First-principles data

KFeNiAs₂ (I4̄m2, tetragonal); r2SCAN; cell volume V 207.3 Å³; number of atoms in the cell 10; volume per atom 20.73 Å³